Within HSE06, La on Sr's site in Sr2MgSb2 (space group Cmc21) (site 4a at 0 0.03 0) is found to have a (0/+) donor level above the valence band of 1.34 eV and a (0/+) donor level below the conduction band of 0.02 eV. Within r2SCAN+rVV10 with HSE06 band edges, the Cl_{O} defect in AsO2 (space group Pnma) (Wyckoff position 4c at (0.25, 0.25, 0.06)) is found to have a (-/+) transition level above the valence band of 3.09 eV and a (-/+) transition level below the conduction band of 2.44 eV. Within HSE06, the S_{F} defect in Au2CsF7 (space group C2/c) (site multiplicity 4, Wyckoff letter e, coordinates 0 0.68 0.25) is found to have a (0/+) donor level above the valence band of 2.02 eV, a (0/+) donor level below the conduction band of 1.99 eV, a (-/0) acceptor level above the valence band of 3.20 eV and a (-/0) acceptor level below the conduction band of 0.81 eV. Sr vacancy in Sr3Ga2P4 (space group C2/c) (site 8f at 0.12 0.37 0.54) was studied in HSE06 (remark: further charges may be stable), where its (2-/2+) transition level above the valence band equals 0.17 eV and its (2-/2+) transition level below the conduction band equals 1.60 eV. Within r2SCAN+rVV10 with HSE06 band edges, the V_{Ga} defect in GaCuLa2Se5 (space group Cmc21) (remark: further charges may be stable) is found to have a (-/+) transition level above the valence band of 0.38 eV, a (-/+) transition level below the conduction band of 1.02 eV, a (3-/-) transition level above the valence band of 0.83 eV and a (3-/-) transition level below the conduction band of 0.57 eV. Al on Zn's site in Mg2ZnN2 (space group I4/mmm) was studied in r2SCAN with HSE06 band edges, where its (0/+) donor level above the valence band equals 0.89 eV and its (0/+) donor level below the conduction band equals 0.44 eV. Within HSE06, the F_{O} defect in Sc2ZnO4 (space group Fd-3m) is found to have a (0/+) donor level above the valence band of 4.85 eV and a (0/+) donor level below the conduction band of 0.03 eV. The Hf_{i} defect in Hf3Ba2O8 (space group C2/m) was studied in DD-RSH-CAM, where its (3+/4+) transition level above the valence band equals 5.06 eV, its (3+/4+) transition level below the conduction band equals 2.21 eV, its (2+/3+) triple donor level above the valence band equals 6.24 eV and its (2+/3+) triple donor level below the conduction band equals 1.02 eV. The V_{Se} defect in GaInAg2Te2Se2 (space group C2) was studied in r2SCAN+rVV10 with HSE06 band edges, where its (0/2+) transition level above the valence band equals 0.27 eV, its (0/2+) transition level below the conduction band equals 0.88 eV, its (-/0) acceptor level above the valence band equals 1.01 eV and its (-/0) acceptor level below the conduction band equals 0.14 eV. Within HSE06, interstitial F in Zr(PO4)F (space group C2/c) is found to have a (-/0) acceptor level above the valence band of 0.87 eV and a (-/0) acceptor level below the conduction band of 5.27 eV. Zr on Zn's site in zinc-blende ZnSe (space group F-43m) was studied in r2SCAN with HSE06 band edges (remark: further charges may be stable), where its (+/2+) double donor level above the valence band equals 1.35 eV, its (+/2+) double donor level below the conduction band equals 1.07 eV, its (0/+) donor level above the valence band equals 2.16 eV and its (0/+) donor level below the conduction band equals 0.26 eV. The Si_{O} defect in amorphous Al40O60 (site average) was studied in HSE06 (remark: this method failed its lab check; a learned potential made the glass), where its (2-/-) double acceptor level above the valence band equals 4.45 eV, its (2-/-) double acceptor level below the conduction band equals 1.01 eV, its (0/2+) transition level above the valence band equals 3.68 eV, its (0/2+) transition level below the conduction band equals 1.78 eV, its (2-/0) transition level above the valence band equals 4.78 eV and its (2-/0) transition level below the conduction band equals 0.68 eV. The Sb_{Ge} defect in GeSe2 (space group Fdd2) (16b site (0.12, 0.14, -0.02)) was studied in HSE06, where its (0/+) donor level above the valence band equals 1.34 eV, its (0/+) donor level below the conduction band equals 1.14 eV, its (-/0) acceptor level above the valence band equals 1.59 eV and its (-/0) acceptor level below the conduction band equals 0.89 eV. Within r2SCAN+rVV10 with HSE06 band edges, the As_{S} defect in Nb2PS10 (space group P21212) (Wyckoff position 4c at (0.17, 0.11, 0.6)) is found to have a (0/+) donor level above the valence band of 0.30 eV, a (0/+) donor level below the conduction band of 2.06 eV, a (-/0) acceptor level above the valence band of 1.23 eV and a (-/0) acceptor level below the conduction band of 1.13 eV. Within PBE0, V_{Hf}-Ti_{Hf} in HfO2 (space group Pca21) (remark: Ti_Hf–v_Hf(-5) may not be converged; Ti_Hf–v_Hf(-6) may not be converged; Ti_Hf–v_Hf can rearrange into a lower defect) is found to have a (6-/5-) transition level above the valence band of 6.17 eV. Interstitial Ge in LiNbO3-type ZnGeO3 (space group R3c) was studied in DD-RSH-CAM (remark: further charges may be stable), where its (2+/4+) transition level above the valence band equals 3.73 eV, its (2+/4+) transition level below the conduction band equals 1.22 eV, its (+/2+) double donor level above the valence band equals 3.94 eV, its (+/2+) double donor level below the conduction band equals 1.02 eV, its (0/+) donor level above the valence band equals 4.38 eV and its (0/+) donor level below the conduction band equals 0.58 eV. Within HSE06, the Li_{Sn} defect in rutile SnO2 (space group P42/mnm) (remark: further charges may be stable) is found to have a (2-/-) double acceptor level above the valence band of 1.62 eV, a (2-/-) double acceptor level below the conduction band of 1.22 eV, a (3-/2-) triple acceptor level above the valence band of 1.78 eV and a (3-/2-) triple acceptor level below the conduction band of 1.06 eV. Within HSE06, the Cl_{O} defect in n = 2 Ruddlesden–Popper Ti2Sr3O7 (site multiplicity 4, Wyckoff letter e, coordinates 0 0 0.31) is found to have a (0/+) donor level above the valence band of 3.46 eV and a (0/+) donor level below the conduction band of 0.00 eV. Within r2SCAN+rVV10 with HSE06 band edges, the F_{Te} defect in MgGeTe2 (space group R-3m) is found to have a (0/+) donor level above the valence band of 0.63 eV and a (0/+) donor level below the conduction band of 0.00 eV. Within HSE06, the Co_{W} defect in 2H-WSe2 (space group P63/mmc) is found to have a (-/0) acceptor level above the valence band of 0.71 eV, a (-/0) acceptor level below the conduction band of 0.81 eV, a (2-/-) double acceptor level above the valence band of 0.99 eV and a (2-/-) double acceptor level below the conduction band of 0.53 eV. The Al_{Mg} defect in ZnMgSe2 (space group Pna21) was studied in DD-RSH-CAM (remark: further charges may be stable), where its (-/+) transition level above the valence band equals 3.85 eV and its (-/+) transition level below the conduction band equals 0.07 eV. The As_{i} defect in CuAu-ordered Ga2AsP was studied in HSE06, where its (-/0) acceptor level above the valence band equals 1.02 eV and its (-/0) acceptor level below the conduction band equals 0.87 eV. Within r2SCAN with HSE06 band edges, the V_{Ga} defect in Ga4AsP3 (space group P-43m) (remark: further charges may be stable) is found to have a (+/3+) transition level above the valence band of 0.26 eV, a (+/3+) transition level below the conduction band of 1.68 eV, a (2-/+) transition level above the valence band of 0.77 eV, a (2-/+) transition level below the conduction band of 1.17 eV, a (3-/2-) triple acceptor level above the valence band of 1.07 eV and a (3-/2-) triple acceptor level below the conduction band of 0.87 eV. The F_{O} defect in cubic V2HfO7 (space group Pa-3) (on the 24d position, fractional coordinates 0.06, 0.7, 0.41) was studied in r2SCAN with HSE06 band edges (remark: further charges may be stable), where its (0/+) donor level above the valence band equals 3.17 eV and its (0/+) donor level below the conduction band equals 0.98 eV.